{"formula": "KIn(TeO3)2", "sg": "Pnma", "case": "T/K = 300", "xc": "r²SCAN", "phonon frequency below which 50% of the heat is carried [cm-1]": 41, "phonon frequency below which 90% of the heat is carried [cm-1]": 151}
{"formula": "Li3NbO4", "sg": "Pmn2_1", "case": "T/K = 300", "xc": "r²SCAN", "phonon frequency below which 50% of the heat is carried [cm-1]": 72, "phonon frequency below which 90% of the heat is carried [cm-1]": 258}
{"formula": "BiMgO2F", "sg": "P4mm", "case": "T/K = 300", "xc": "r²SCAN+rVV10", "phonon frequency below which 50% of the heat is carried [cm-1]": 41, "phonon frequency below which 90% of the heat is carried [cm-1]": 302}
{"formula": "MnPtGeO6", "sg": "P-31c", "case": "at 600 K", "xc": "r²SCAN+U", "phonon frequency below which 50% of the heat is carried [cm-1]": 94, "phonon frequency below which 90% of the heat is carried [cm-1]": 265}